SrMg₂AuGa (I4mm, No. 107)
functional: r2SCAN
energy above the convex hull: 45 meV atom⁻¹
atomisation energy per atom: 2.81 eV/atom
density of states at the Fermi level: 0.62 per eV per atom
band value of the electronic specific heat coefficient: 7.25 mJ/(mol K²)
calculated density: 5.60 g/cm3
SOC-corrected formation energy: -0.522 eV/atom

tetragonal ZrAl₃
functional: r2SCAN
energy above the convex hull: 0.0 meV atom⁻¹
atomisation energy per atom: 4.64 eV/atom
density of states at the Fermi level: 0.24 per eV per atom
band value of the electronic specific heat coefficient: 2.28 mJ/(mol K²)
calculated density: 4.15 g/cm3
observed: Sommerfeld coefficient = 2.7 mJ/(mol K²) (tetragonal), density = 4.1 g/cm³ (tetragonal)

V₂RuPt (Cmmm, No. 65)
functional: r2SCAN
energy above the convex hull: 41 meV atom⁻¹
atomisation energy per atom: 5.79 eV/atom
density of states at the Fermi level: 0.57 per eV per atom
band value of the electronic specific heat coefficient: 5.40 mJ/(mol K²)
calculated density: 11.98 g/cm3
SOC-corrected formation energy: -0.465 eV/atom

Nb5Ge3B (P63/mcm)
functional: r2SCAN
energy above the convex hull: 0.0 meV atom⁻¹
atomisation energy per atom: 6.19 eV/atom
density of states at the Fermi level: 0.49 per eV per atom
band value of the electronic specific heat coefficient: 10.26 mJ/(mol K²)
calculated density: 8.33 g/cm3